Compound	Space group	System	Theory	Result
Ni8AlGe2	Immm	-	r²SCAN	ρλ along the worst axis 18.5 ×10⁻¹⁶ Ω m²
rubidium cobalt arsenide RbCo<sub>2</sub>As<sub>2</sub>	No. 139	-	r²SCAN	occupation n_4p per As atom 3.8; occupied As 4p band centre relative to E<sub>F</sub> -3.94 eV
intermetallic Co<sub>2</sub>Ir<sub>6</sub>Ga	No. 136	-	r²SCAN	formation energy -0.03 eV per atom
Nb2AlGa	I-4m2	1 + 1 superlattice	GGA-PBEsol	V/N 16.4 A^3/atom